Zn2PtO4 (Imma) by r2SCAN -> r.m.s. amplitude of vibration of zinc parallel to the a axis at 298 K 0.084 Å, u_rms(Zn) along b at 298 K 0.073 Å, u_rms,∥c(Zn, 298 K) 0.080 Å, r.m.s. amplitude of vibration of platinum parallel to the a axis at 298 K 0.059 Å, u_rms(Pt) along b at 298 K 0.048 Å, u_rms,∥c(Pt, 298 K) 0.055 Å
Sr2Sb2O5 (Pnma) by r2SCAN -> r.m.s. amplitude of vibration of oxygen parallel to the a axis at 298 K 0.117 Å, u_rms(O) along b at 298 K 0.103 Å, u_rms,∥c(O, 298 K) 0.108 Å
AgCuIn2Sn2S8 (Imm2) by r2SCAN -> r.m.s. amplitude of vibration of sulfur parallel to the a axis at 298 K 0.091 Å, u_rms(S) along b at 298 K 0.095 Å, u_rms,∥c(S, 298 K) 0.093 Å
Cs3TaSe4 (Pnma) by r2SCAN+rVV10 -> r.m.s. amplitude of vibration of selenium parallel to the a axis at 298 K 0.160 Å, u_rms(Se) along b at 298 K 0.191 Å, u_rms,∥c(Se, 298 K) 0.168 Å
erbium oxyselenide (P-3m1) by r2SCAN -> u_rms,∥c(Er, 298 K) 0.063 Å, root-mean-square displacement of erbium perpendicular to the c axis at 298 K 0.063 Å, u_rms,∥c(O, 298 K) 0.070 Å, root-mean-square displacement of oxygen perpendicular to the c axis at 298 K 0.074 Å, u_rms,∥c(Se, 298 K) 0.066 Å, root-mean-square displacement of selenium perpendicular to the c axis at 298 K 0.072 Å
Sc3Se2S2 (C2/m) by r2SCAN -> r.m.s. amplitude of vibration of sulfur parallel to the a axis at 298 K 0.078 Å, u_rms(S) along b at 298 K 0.076 Å, u_rms,∥c(S, 298 K) 0.085 Å
Ba2InTiS5 (Cmc21) by r2SCAN+rVV10 -> r.m.s. amplitude of vibration of titanium parallel to the a axis at 298 K 0.092 Å, u_rms(Ti) along b at 298 K 0.100 Å, u_rms,∥c(Ti, 298 K) 0.095 Å, r.m.s. amplitude of vibration of sulfur parallel to the a axis at 298 K 0.101 Å, u_rms(S) along b at 298 K 0.107 Å, u_rms,∥c(S, 298 K) 0.103 Å
Zr3Cu4Ge2 (P-62m) by r2SCAN -> u_rms,∥c(Zr, 298 K) 0.067 Å, root-mean-square displacement of zirconium perpendicular to the c axis at 298 K 0.069 Å, u_rms,∥c(Cu, 298 K) 0.084 Å, root-mean-square displacement of copper perpendicular to the c axis at 298 K 0.078 Å, u_rms,∥c(Ge, 298 K) 0.062 Å, root-mean-square displacement of germanium perpendicular to the c axis at 298 K 0.068 Å
ferrous hydrazinium sulfate (P-1) by r2SCAN+U+rVV10 -> r.m.s. amplitude of vibration of iron parallel to the a axis at 298 K 0.100 Å, u_rms(Fe) along b at 298 K 0.107 Å, r.m.s. amplitude of vibration of nitrogen parallel to the a axis at 298 K 0.117 Å, u_rms(N) along b at 298 K 0.120 Å
strontium yttrate (Cmcm) by r2SCAN -> r.m.s. amplitude of vibration of oxygen parallel to the a axis at 298 K 0.079 Å, u_rms(O) along b at 298 K 0.079 Å, u_rms,∥c(O, 298 K) 0.084 Å
Sc3SnO (P4/mbm) by r2SCAN -> u_rms,∥c(Sc, 298 K) 0.085 Å, root-mean-square displacement of scandium perpendicular to the c axis at 298 K 0.084 Å, u_rms,∥c(Sn, 298 K) 0.087 Å, root-mean-square displacement of tin perpendicular to the c axis at 298 K 0.088 Å, u_rms,∥c(O, 298 K) 0.093 Å, root-mean-square displacement of oxygen perpendicular to the c axis at 298 K 0.078 Å
V2O2(CN2) (P-3m1) by r2SCAN -> u_rms,∥c(N, 298 K) 0.066 Å, root-mean-square displacement of nitrogen perpendicular to the c axis at 298 K 0.100 Å